DFT results

- hexagonal perovskite Ba5Ta4O15, O interstitial: r2SCAN with HSE06 band edges ε(0/+) − E_v 1.15 eV, E_c − ε(0/+) 3.38 eV, ε(2-/0) − E_v 3.39 eV, E_c − ε(2-/0) 1.13 eV
- hexagonal WMoSe2S2 [P-6m2, #187], N at the Se position: r2SCAN+rVV10 with HSE06 band edges ε(-/0) − E_v 0.43 eV, E_c − ε(-/0) 0.82 eV
- MgHg3S4 [P-43m], Hg on Mg's site: r2SCAN+rVV10 with HSE06 band edges (remark: further charges may be stable) ε(0/2+) − E_v 0.14 eV, E_c − ε(0/2+) 1.23 eV
- La3ZnAlS7 [P63], Mg on Al's site: r2SCAN with HSE06 band edges ε(0/+) − E_v 0.46 eV, E_c − ε(0/+) 2.85 eV, ε(-/0) − E_v 0.49 eV, E_c − ε(-/0) 2.82 eV
- monoclinic lanthanum zirconate [C2/m, #12], interstitial H: r2SCAN with HSE06 band edges ε(-/+) − E_v 3.83 eV, E_c − ε(-/+) 1.80 eV
- monoclinic calcium platinum tin oxide Ca2PtSnO6 [P21/c, #14], Pt-on-Ca antisite: HSE (remark: further charges may be stable) ε(+/2+) − E_v 0.91 eV, E_c − ε(+/2+) 1.85 eV, ε(0/+) − E_v 1.35 eV, E_c − ε(0/+) 1.41 eV
- ferroelectric orthorhombic hafnium oxide, interstitial As: HSE ε(3+/5+) − E_v 2.02 eV, E_c − ε(3+/5+) 4.07 eV, ε(+/3+) − E_v 3.04 eV, E_c − ε(+/3+) 3.04 eV, ε(-/+) − E_v 3.71 eV, E_c − ε(-/+) 2.37 eV
- trigonal strontium zinc arsenide SrZn2As2 [P-3m1, #164], Al at the Zn position: r2SCAN with HSE06 band edges ε(0/+) − E_v 1.14 eV, E_c − ε(0/+) 0.01 eV
- orthorhombic gallium aluminum nitride GaAlN2 [Pmc21, #26], N-site vacancy, site 2b at 0.5 0.34 0.87: HSE (remark: further charges may be stable) ε(+/3+) − E_v 0.66 eV, E_c − ε(+/3+) 3.71 eV, ε(0/+) − E_v 3.77 eV, E_c − ε(0/+) 0.61 eV, ε(-/0) − E_v 4.11 eV, E_c − ε(-/0) 0.27 eV
- SrCa3Hf4O12 [Pm], O vacancy, site 1b at 0.09 0.5 0.49: r2SCAN with HSE06 band edges (remark: further charges may be stable) ε(+/2+) − E_v 3.65 eV, E_c − ε(+/2+) 2.42 eV, ε(0/+) − E_v 4.54 eV, E_c − ε(0/+) 1.53 eV
- romarchite (tin monoxide), interstitial Cu: HSE ε(0/+) − E_v 0.30 eV, E_c − ε(0/+) 0.01 eV
- melt-quenched amorphous Si–N–O (36.4 at.% Si, 18.2 at.% N and 45.5 at.% O), La at the Si position, mean over sites: HSE (remark: this method failed its lab check in oxides; a learned potential made the glass; HSE06 spreads holes too much in silica) ε(-/0) − E_v 1.43 eV, E_c − ε(-/0) 4.02 eV
- In2AlN3 [Cmc21], N vacancy, site 8b at 0.15 0.18 0.6: HSE ε(2+/3+) − E_v 0.37 eV, E_c − ε(2+/3+) 1.69 eV, ε(+/2+) − E_v 0.40 eV, E_c − ε(+/2+) 1.66 eV, ε(0/+) − E_v 2.04 eV, E_c − ε(0/+) 0.02 eV
- melt-quenched amorphous La–Al–O (20 at.% La, 20 at.% Al and 60 at.% O), electrons trapped by the film itself, mean over sites: HSE (remark: this method failed its lab check; a learned potential made the glass; often metastable) ε(2-/-) − E_v 5.10 eV, E_c − ε(2-/-) 0.17 eV
- orthorhombic zinc tungsten nitride Zn3WN4 [Pmn21, #31], W-on-Zn antisite, site 4b at 0.25 0.33 0.5: r2SCAN with HSE06 band edges ε(0/+) − E_v 2.55 eV, E_c − ε(0/+) 1.30 eV, ε(-/0) − E_v 2.71 eV, E_c − ε(-/0) 1.13 eV, ε(2-/-) − E_v 3.21 eV
- cubic indium aluminum arsenide InAl3As4 [P-43m, #215], Mg at the Al position: r2SCAN with HSE06 band edges ε(-/0) − E_v 0.12 eV, E_c − ε(-/0) 2.05 eV
- orthorhombic magnesium tungsten nitride Mg3WN4 [Pmn21, #31], N-site vacancy, site 2a at 0 0.14 0.6: DD-RSH-CAM (remark: further charges may be stable) ε(2-/-) − E_v 5.24 eV, E_c − ε(2-/-) 0.33 eV
- orthorhombic gallium aluminum nitride GaAl3N4 [Pmn21, #31], Si at the Al position, site 2a at 0 0.83 0.5: HSE ε(0/+) − E_v 4.91 eV, E_c − ε(0/+) 0.06 eV
- 4H-tin disulfide, Nb at the Sn position: DD-RSH-CAM ε(0/+) − E_v 1.25 eV, E_c − ε(0/+) 1.28 eV
- HZO [Pc, #7], Sr–Ta complex (Sr_Hf–Ta_Hf), an ordered alloy: HSE (remark: some electrons of Sr_Hf–Ta_Hf(-5) may be the host's own; Sr_Hf–Ta_Hf(-5) may not be converged; Sr_Hf–Ta_Hf(-6) can rearrange into a lower defect; some electrons of Sr_Hf–Ta_Hf(-6) may be the host's own; Sr_Hf–Ta_Hf(-6) may not be converged) ε(6-/5-) − E_v 5.54 eV, E_c − ε(6-/5-) 0.05 eV
- triclinic calcium bismuth vanadium oxide CaBi6V4O20 [P-1, #2], F at the O position, site 2i at 0.25 0.19 0.76: r2SCAN with HSE06 band edges ε(0/+) − E_v 2.90 eV, E_c − ε(0/+) 1.08 eV
- tetragonal Ca3BN3 [P4/mmm, #123], Fe at the Ca position, site 1a at 0 0 0: r2SCAN with HSE06 band edges ε(0/+) − E_v 0.81 eV, E_c − ε(0/+) 0.52 eV
- orthorhombic yttrium tungsten boride YWB4 [Pbam, #55], Si at the B position, site 4h at 0.21 0.81 0.5: r2SCAN with HSE06 band edges ε(0/+) − E_v 0.42 eV, E_c − ε(0/+) 0.01 eV
- monoclinic AgBi2Se3Cl [P21/m, #11], Se-site vacancy, site 2e at 0.69 0.25 0.59: r2SCAN+rVV10 with HSE06 band edges (remark: further charges may be stable) ε(0/2+) − E_v 0.62 eV, E_c − ε(0/2+) 0.49 eV